Ag₂NiRhF₈ in P2/m, No. 10 was studied in r²SCAN+U, where its orbital-resolved DOS at EF for Ag 4d (eV⁻¹ per Ag atom) equals 0.56, its orbital-resolved DOS at EF for Ni 3d (eV⁻¹ per Ni atom) equals 0.087, its orbital-resolved DOS at EF for Rh 4d (eV⁻¹ per Rh atom) equals 0.31 and its orbital-resolved DOS at EF for F 2p (eV⁻¹ per F atom) equals 0.087.
Sr4Au9Al13 in P-6m2 was studied in r2SCAN, where its orbital-resolved DOS at EF for Sr 4d (eV⁻¹ per Sr atom) equals 0.42, its orbital-resolved DOS at EF for Au 5d (eV⁻¹ per Au atom) equals 0.079 and its orbital-resolved DOS at EF for Al 3p (eV⁻¹ per Al atom) equals 0.36.
V₂Ru₅As in Pbam, No. 55 was studied in r2SCAN, where its orbital-resolved DOS at EF for V 3d (eV⁻¹ per V atom) equals 0.35, its orbital-resolved DOS at EF for Ru 4d (eV⁻¹ per Ru atom) equals 0.41, its orbital-resolved DOS at EF for As 4s (eV⁻¹ per As atom) equals 0.023 and its orbital-resolved DOS at EF for As 4p (eV⁻¹ per As atom) equals 0.037.
Au₈GaAl₂ in C2/m, No. 12 was studied in r2SCAN, where its orbital-resolved DOS at EF for Au 5d (eV⁻¹ per Au atom) equals 0.063, its orbital-resolved DOS at EF for Ga 4s (eV⁻¹ per Ga atom) equals 0.069, its orbital-resolved DOS at EF for Ga 4p (eV⁻¹ per Ga atom) equals 0.30 and its orbital-resolved DOS at EF for Al 3p (eV⁻¹ per Al atom) equals 0.29.
Zr4Co7Ge6 in Im-3m was studied in r2SCAN, where its orbital-resolved DOS at EF for Zr 4d (eV⁻¹ per Zr atom) equals 0.45, its orbital-resolved DOS at EF for Co 3d (eV⁻¹ per Co atom) equals 0.58, its orbital-resolved DOS at EF for Ge 4s (eV⁻¹ per Ge atom) equals 0.014 and its orbital-resolved DOS at EF for Ge 4p (eV⁻¹ per Ge atom) equals 0.11.
Within r2SCAN, Sr₆Ca₅ in Immm, No. 71 is found to have an orbital-resolved DOS at EF for Sr 4d (eV⁻¹ per Sr atom) of 0.91 and an orbital-resolved DOS at EF for Ca 3d (eV⁻¹ per Ca atom) of 0.69.
Within r2SCAN, LiPdPt₆ in Fm3̄m, No. 225 is found to have an orbital-resolved DOS at EF for Pd 4d (eV⁻¹ per Pd atom) of 1.37 and an orbital-resolved DOS at EF for Pt 5d (eV⁻¹ per Pt atom) of 1.08.
Fr2Cu3CoF12 in C2/m was studied in r²SCAN+U, where its orbital-resolved DOS at EF for Cu 3d (eV⁻¹ per Cu atom) equals 0.25, its orbital-resolved DOS at EF for Co 3d (eV⁻¹ per Co atom) equals 0.003 and its orbital-resolved DOS at EF for F 2p (eV⁻¹ per F atom) equals 0.029.